First-principles data

* orthorhombic CrCuO<sub>4</sub> in Cmcm, element: Cu: PBEsol+U+V (U and V by linear response) PBEsol+U+V band gap 2.72 eV